ScFe3B2(21-30) surface in P6/mmm, #191 by r²SCAN -> vacuum work function 3.56 eV
CoZn3 in P63/mmc, #194 by r²SCAN -> Co 3d PDOS at E_F (states/eV/Co atom) 0.85, Zn 3d PDOS at E_F (states/eV/Zn atom) 0.009
Hf2WIn in P4/mmm, #123 by r²SCAN (remark: metallic, and in good metals electrons carry most of the heat) -> κ_el at 300 K from the Wiedemann–Franz relation 26 W/(m·K), Pugh ratio (K/G) 2.06, speed of sound (longitudinal) 4.10 km s⁻¹, shear sound velocity 2.23 km s⁻¹, mean acoustic wave velocity 2.49 km s⁻¹, θ_Debye 273 K, κ_ph,min 0.65 W/(m·K)
MgRuBi in I4/mmm, #139, 99Ru Mössbauer spectroscopy by r²SCAN -> δ_IS (Ru, rel. to Ru metal) -0.61 mm/s, Ru Mössbauer quadrupole coupling constant e²qQ -0.39 mm/s, V_zz at the Ru nucleus -5.07 ×10²¹ V/m², Ru quadrupolar asymmetry parameter η_Q 0.42
Ti5Ru4Au in P4/mmm, #123 by r²SCAN -> plasma energy 3.66 eV, v_F,rms 4.08 ×10⁵ m/s, bulk resistivity × electron mean free path 16.4 ×10⁻¹⁶ Ω m², lowest free-carrier plasma energy 2.57 eV, plasma frequency along the direction where it is highest 4.10 eV, best-axis ρλ 13.3 ×10⁻¹⁶ Ω m²
Tl3CuO2 in Pnnm, #58 by r2SCAN+rVV10 -> E_f -0.54 eV/atom
Ni14GaSb in P4/mmm, #123 by r2SCAN + spin-orbit coupling -> magnetic hardness parameter √(K/(μ₀M_s²)) 0.80, upper bound on (BH)_max 50 kJ/m³, spin magnetisation 0.50 T
LaBiCl6 in C2/m, #12 by r2SCAN+rVV10 shifted to the HSE06 gap -> index of refraction for b-polarized light (589 nm) 1.94, index of refraction at 589 nm along a principal axis tilted 33° from a 2.03, principal refractive index at 589 nm (axis inclined 49° to c) 2.05
CoNi3 in P63/mmc, #194 by PBEsol+DMFT at 600 K with a fixed double counting, paramagnetic -> DMFT-calculated electronic gap of the paramagnet 0.0 eV, ratio of the DMFT effective mass to the band mass 2.37, Sommerfeld constant per formula unit calculated within DMFT 88.0 mJ/(mol K²), maximum DMFT instantaneous local moment √⟨m_z²⟩ 1.74 μ_B, largest persistent on-site moment along one axis in the paramagnetic DMFT solution 1.24 μ_B
Pa6NCl15 in Im-3m, #229 by HSE -> maximum absolute site-projected moment within Pa spheres 0.79 μ_B
La7Y2 in P-31m, #162 by r²SCAN -> shear modulus μ 17.6 GPa, elastic modulus (E) 42.5 GPa, Poisson's ratio 0.21, mass density 5.66 g/cm^3, incompressibility K 24.3 GPa, universal anisotropy factor A_U 1.0
PdTcF6 in R-3, #148 by r²SCAN -> density-of-states mass of conduction electrons 11 mₑ, N_c at 300 K 9.6e+20 cm^-3, spacing of the two lowest conduction bands in the spin channel of the CBM 0.00 eV, energy distance to the bottom of the conduction band of opposite spin 0.83 eV, hole effective mass m_h* 9.1 mₑ, valence-band density-of-states effective mass 6.6 mₑ
Pd8Al2Se in C2/m, #12 by r²SCAN -> width of the energy range where the principal components of Re ε differ in sign 0.00 eV, mean imaginary part of the interband dielectric function from 800 to 2500 nm 34
Ca3Zn in P4/mmm, #123 by SevenNet-l3i5 (machine-learned potential) -> volume per atom 33.3 Å3/atom
Ca2Cu2Ge in C2/c by r²SCAN -> real part of the relative permittivity at 633 nm -4.9, imaginary part of the relative permittivity at 633 nm 19
NbSTe in F-43m, #216 by AM05 -> electronic density of states near the Fermi level (within about 0.4 eV) 0.674 states/eV per atom